DFT results

Crystal	Symmetry	Functional	Remark	Magnetic moment per formula unit [μB]
IrO9Sr3V2	No. 15	PBE+U	another spin order may be lower	1.01
RhS6Sn2Tl	No. 12	r²SCAN+rVV10	-	0.00
α-bismuth oxide	-	r²SCAN+rVV10	-	0.00
AsB2H3O14Zn8	No. 5	r²SCANh	-	0.00
GdIO	No. 129	r²SCAN+rVV10	-	0.00
Br3ClLi2O4	No. 2	r²SCAN+rVV10	-	0.00
ScMn3FeIr5	I41md	r²SCAN	-	0.39
Cr3InMg2S8	No. 166	r²SCAN	-	0.00
Cd24Mg5Se30Si	No. 5	HSEsol	-	0.00
Ba2RhIr	R3m	r²SCAN+rVV10	-	1.58
Gd3Na2RbS6	No. 12	r²SCAN	another spin order may be lower	21.0
Al2Ir	No. 225	r²SCAN	-	0.00
lithium chromium titanate	No. 91	r²SCAN+U	-	0.00
zirconium trialuminide	No. 123	r²SCAN	-	0.00
vanadium pentoxide	No. 63	r²SCAN	-	0.00
Al3MnNb2	No. 194	r²SCAN	-	0.00